Computed values

- MoNb (space group Cmmm): r²SCAN 44 component of the elastic stiffness tensor in Voigt notation 118 GPa, 55 component of the elastic stiffness tensor in Voigt notation 69.0 GPa, 66 component of the elastic stiffness tensor in Voigt notation 37.9 GPa
- C5H6N2S (space group C2/c): r²SCAN+rVV10 44 component of the elastic stiffness tensor in Voigt notation 4.7 GPa, 55 component of the elastic stiffness tensor in Voigt notation 10.3 GPa, 66 component of the elastic stiffness tensor in Voigt notation 7.7 GPa, 15 component of the elastic stiffness tensor in Voigt notation -1.8 GPa, 25 component of the elastic stiffness tensor in Voigt notation -3.9 GPa, 35 component of the elastic stiffness tensor in Voigt notation 10.7 GPa
- MoTa₂Zr (space group Immm): r²SCAN 11 component of the elastic stiffness tensor in Voigt notation 277 GPa, 12 component of the elastic stiffness tensor in Voigt notation 137 GPa, 13 component of the elastic stiffness tensor in Voigt notation 118 GPa, 22 component of the elastic stiffness tensor in Voigt notation 253 GPa, 23 component of the elastic stiffness tensor in Voigt notation 116 GPa, 33 component of the elastic stiffness tensor in Voigt notation 287 GPa
- AlTe (space group Fmm2): r²SCAN+rVV10 (remark: elastically unstable) 11 component of the elastic stiffness tensor in Voigt notation 76.4 GPa, 12 component of the elastic stiffness tensor in Voigt notation 10.8 GPa, 13 component of the elastic stiffness tensor in Voigt notation 20.1 GPa, 22 component of the elastic stiffness tensor in Voigt notation 26.7 GPa, 23 component of the elastic stiffness tensor in Voigt notation 3.8 GPa, 33 component of the elastic stiffness tensor in Voigt notation 74.7 GPa
- Ba7Ga4As9 (space group Pmmn): r²SCAN+rVV10 44 component of the elastic stiffness tensor in Voigt notation 12.5 GPa, 55 component of the elastic stiffness tensor in Voigt notation 24.9 GPa, 66 component of the elastic stiffness tensor in Voigt notation 30.6 GPa
- Mg₄NiSc₅ (space group P4/mmm): r²SCAN 11 component of the elastic stiffness tensor in Voigt notation 107 GPa, 12 component of the elastic stiffness tensor in Voigt notation 21.4 GPa, 13 component of the elastic stiffness tensor in Voigt notation 49.2 GPa, 33 component of the elastic stiffness tensor in Voigt notation 64.6 GPa, 44 component of the elastic stiffness tensor in Voigt notation 52.1 GPa, 66 component of the elastic stiffness tensor in Voigt notation 20.2 GPa
- CuPt₃Y₄ (space group Pmm2): r²SCAN 11 component of the elastic stiffness tensor in Voigt notation 123 GPa, 12 component of the elastic stiffness tensor in Voigt notation 85.2 GPa, 13 component of the elastic stiffness tensor in Voigt notation 68.8 GPa, 22 component of the elastic stiffness tensor in Voigt notation 136 GPa, 23 component of the elastic stiffness tensor in Voigt notation 90.2 GPa, 33 component of the elastic stiffness tensor in Voigt notation 148 GPa
- F₃InSn (space group Cm): r²SCAN+rVV10 11 component of the elastic stiffness tensor in Voigt notation 21.3 GPa, 12 component of the elastic stiffness tensor in Voigt notation -8.5 GPa, 13 component of the elastic stiffness tensor in Voigt notation 8.4 GPa, 22 component of the elastic stiffness tensor in Voigt notation 57.4 GPa, 23 component of the elastic stiffness tensor in Voigt notation 7.9 GPa, 33 component of the elastic stiffness tensor in Voigt notation 14.8 GPa
- ordered CaMg₀.₂₅Zn₀.₇₅ (space group R-3m): r²SCAN 11 component of the elastic stiffness tensor in Voigt notation 64.7 GPa, 12 component of the elastic stiffness tensor in Voigt notation 22.2 GPa, 13 component of the elastic stiffness tensor in Voigt notation 12.5 GPa, 33 component of the elastic stiffness tensor in Voigt notation 74.7 GPa, 44 component of the elastic stiffness tensor in Voigt notation 18.9 GPa, 14 component of the elastic stiffness tensor in Voigt notation -8.1 GPa
- C₅H₅AgO₄ (space group P2₁): r²SCAN+rVV10 11 component of the elastic stiffness tensor in Voigt notation 27.8 GPa, 12 component of the elastic stiffness tensor in Voigt notation 14.5 GPa, 13 component of the elastic stiffness tensor in Voigt notation 14.2 GPa, 22 component of the elastic stiffness tensor in Voigt notation 27.3 GPa, 23 component of the elastic stiffness tensor in Voigt notation 10.7 GPa, 33 component of the elastic stiffness tensor in Voigt notation 27.1 GPa
- Cr₃NPt (space group P-4m2): r²SCAN 11 component of the elastic stiffness tensor in Voigt notation 299 GPa, 12 component of the elastic stiffness tensor in Voigt notation 121 GPa, 13 component of the elastic stiffness tensor in Voigt notation 85.5 GPa, 33 component of the elastic stiffness tensor in Voigt notation 309 GPa, 44 component of the elastic stiffness tensor in Voigt notation 87.7 GPa, 66 component of the elastic stiffness tensor in Voigt notation 92.5 GPa
- Fe5Co6Zn (space group Immm): r²SCAN 11 component of the elastic stiffness tensor in Voigt notation 387 GPa, 12 component of the elastic stiffness tensor in Voigt notation 156 GPa, 13 component of the elastic stiffness tensor in Voigt notation 81.8 GPa, 22 component of the elastic stiffness tensor in Voigt notation 309 GPa, 23 component of the elastic stiffness tensor in Voigt notation 157 GPa, 33 component of the elastic stiffness tensor in Voigt notation 383 GPa
- C₉H₁₀HoNO₉ (space group P-1): r²SCAN+rVV10 24 component of the elastic stiffness tensor in Voigt notation -0.8 GPa, 25 component of the elastic stiffness tensor in Voigt notation 3.1 GPa, 26 component of the elastic stiffness tensor in Voigt notation 2.3 GPa, 34 component of the elastic stiffness tensor in Voigt notation -4.2 GPa, 35 component of the elastic stiffness tensor in Voigt notation 19.2 GPa, 36 component of the elastic stiffness tensor in Voigt notation -1.8 GPa
- PSc₄Se₂Si (space group P2/m): r²SCAN 11 component of the elastic stiffness tensor in Voigt notation 164 GPa, 12 component of the elastic stiffness tensor in Voigt notation 45.8 GPa, 13 component of the elastic stiffness tensor in Voigt notation 53.8 GPa, 22 component of the elastic stiffness tensor in Voigt notation 162 GPa, 23 component of the elastic stiffness tensor in Voigt notation 55.0 GPa, 33 component of the elastic stiffness tensor in Voigt notation 152 GPa
- SrMgSn(PO4)2 (space group P-1): r²SCAN 44 component of the elastic stiffness tensor in Voigt notation 23.6 GPa, 55 component of the elastic stiffness tensor in Voigt notation 28.2 GPa, 66 component of the elastic stiffness tensor in Voigt notation 30.0 GPa, 14 component of the elastic stiffness tensor in Voigt notation 1.4 GPa, 15 component of the elastic stiffness tensor in Voigt notation -25.2 GPa, 16 component of the elastic stiffness tensor in Voigt notation 14.9 GPa
- S₇Tb₅ (space group C2/m): r²SCAN 46 component of the elastic stiffness tensor in Voigt notation -1.8 GPa
- Ca₂CuSn₂ (space group C2/m): r²SCAN 44 component of the elastic stiffness tensor in Voigt notation 36.6 GPa, 55 component of the elastic stiffness tensor in Voigt notation 37.3 GPa, 66 component of the elastic stiffness tensor in Voigt notation 31.0 GPa, 15 component of the elastic stiffness tensor in Voigt notation 4.2 GPa, 25 component of the elastic stiffness tensor in Voigt notation 4.8 GPa, 35 component of the elastic stiffness tensor in Voigt notation -1.3 GPa
- CrCuS₄Zr (space group P2/m): r²SCAN 46 component of the elastic stiffness tensor in Voigt notation 13.2 GPa
- Ge₃Ho₃Ir₂ (space group Cmcm): r²SCAN 11 component of the elastic stiffness tensor in Voigt notation 219 GPa, 12 component of the elastic stiffness tensor in Voigt notation 79.7 GPa, 13 component of the elastic stiffness tensor in Voigt notation 91.8 GPa, 22 component of the elastic stiffness tensor in Voigt notation 197 GPa, 23 component of the elastic stiffness tensor in Voigt notation 75.3 GPa, 33 component of the elastic stiffness tensor in Voigt notation 183 GPa
- Y2ScRh (space group Imm2): r²SCAN 44 component of the elastic stiffness tensor in Voigt notation 40.1 GPa, 55 component of the elastic stiffness tensor in Voigt notation 38.5 GPa, 66 component of the elastic stiffness tensor in Voigt notation 28.0 GPa
- FeSb2F12 (space group P-1): r²SCAN+U+rVV10 45 component of the elastic stiffness tensor in Voigt notation 2.5 GPa, 46 component of the elastic stiffness tensor in Voigt notation -3.0 GPa, 56 component of the elastic stiffness tensor in Voigt notation -4.5 GPa
- BiPt₂Te (space group P-6m2): r²SCAN 11 component of the elastic stiffness tensor in Voigt notation 155 GPa, 12 component of the elastic stiffness tensor in Voigt notation 109 GPa, 13 component of the elastic stiffness tensor in Voigt notation 92.6 GPa, 33 component of the elastic stiffness tensor in Voigt notation 215 GPa, 44 component of the elastic stiffness tensor in Voigt notation 16.8 GPa
- Na2CoSi4O10 (space group P-1): r²SCAN+U 24 component of the elastic stiffness tensor in Voigt notation -6.5 GPa, 25 component of the elastic stiffness tensor in Voigt notation -10.0 GPa, 26 component of the elastic stiffness tensor in Voigt notation -4.5 GPa, 34 component of the elastic stiffness tensor in Voigt notation -2.7 GPa, 35 component of the elastic stiffness tensor in Voigt notation -16.1 GPa, 36 component of the elastic stiffness tensor in Voigt notation -6.8 GPa
- CuCr2Se4 (space group Fd-3m): r²SCAN 11 component of the elastic stiffness tensor in Voigt notation 120 GPa, 12 component of the elastic stiffness tensor in Voigt notation 60.5 GPa, 44 component of the elastic stiffness tensor in Voigt notation 32.3 GPa
- Cr₃MnZr₂ (space group C2/m): r²SCAN 44 component of the elastic stiffness tensor in Voigt notation 62.1 GPa, 55 component of the elastic stiffness tensor in Voigt notation 69.1 GPa, 66 component of the elastic stiffness tensor in Voigt notation 58.6 GPa, 15 component of the elastic stiffness tensor in Voigt notation -9.7 GPa, 25 component of the elastic stiffness tensor in Voigt notation 7.5 GPa, 35 component of the elastic stiffness tensor in Voigt notation -19.3 GPa
- MnW₄ (space group I4/m): r²SCAN 16 component of the elastic stiffness tensor in Voigt notation 0.9 GPa
- NbPd2Pt3 (space group P21/m): r²SCAN 44 component of the elastic stiffness tensor in Voigt notation 121 GPa, 55 component of the elastic stiffness tensor in Voigt notation 67.0 GPa, 66 component of the elastic stiffness tensor in Voigt notation 129 GPa, 15 component of the elastic stiffness tensor in Voigt notation -0.9 GPa, 25 component of the elastic stiffness tensor in Voigt notation -1.7 GPa, 35 component of the elastic stiffness tensor in Voigt notation 1.0 GPa
- GaIrV (space group P-62m): r²SCAN 11 component of the elastic stiffness tensor in Voigt notation 387 GPa, 12 component of the elastic stiffness tensor in Voigt notation 204 GPa, 13 component of the elastic stiffness tensor in Voigt notation 95.1 GPa, 33 component of the elastic stiffness tensor in Voigt notation 345 GPa, 44 component of the elastic stiffness tensor in Voigt notation 79.1 GPa
- wolframite-type MoNiO₄: r²SCAN+U 44 component of the elastic stiffness tensor in Voigt notation 73.1 GPa, 55 component of the elastic stiffness tensor in Voigt notation 93.5 GPa, 66 component of the elastic stiffness tensor in Voigt notation 26.5 GPa, 15 component of the elastic stiffness tensor in Voigt notation -11.0 GPa, 25 component of the elastic stiffness tensor in Voigt notation 5.7 GPa, 35 component of the elastic stiffness tensor in Voigt notation -33.5 GPa
- InRuZr₆ (space group R-3): r²SCAN 11 component of the elastic stiffness tensor in Voigt notation 162 GPa, 12 component of the elastic stiffness tensor in Voigt notation 55.8 GPa, 13 component of the elastic stiffness tensor in Voigt notation 65.6 GPa, 33 component of the elastic stiffness tensor in Voigt notation 178 GPa, 44 component of the elastic stiffness tensor in Voigt notation 46.8 GPa, 14 component of the elastic stiffness tensor in Voigt notation 8.2 GPa
- C₁₁H₁₇N₅S₂ (space group P-1): r²SCAN+rVV10 24 component of the elastic stiffness tensor in Voigt notation -2.6 GPa, 25 component of the elastic stiffness tensor in Voigt notation 1.0 GPa, 26 component of the elastic stiffness tensor in Voigt notation 4.3 GPa, 34 component of the elastic stiffness tensor in Voigt notation -3.3 GPa, 35 component of the elastic stiffness tensor in Voigt notation 1.8 GPa, 36 component of the elastic stiffness tensor in Voigt notation -2.0 GPa
- F₄OOs (space group P2₁/c): r²SCAN+rVV10 46 component of the elastic stiffness tensor in Voigt notation -1.2 GPa